Calculations on W2TeO9 (space group Cmmm) (at 10 GPa) with HSE06@PBE yield a calculated energy band gap of 2.33 eV.
With DFT (PBE), we obtain for TlCaI3 (space group Cmcm) a calculated energy band gap of 3.34 eV.
Calculations on CeTl2Cl6 (space group #225) with hybrid DFT (HSE06) yield a calculated energy band gap of 3.26 eV.
Calculations on Sn2LiRbO3 (space group #167) with r2SCAN+rVV10 yield a calculated energy band gap of 2.09 eV.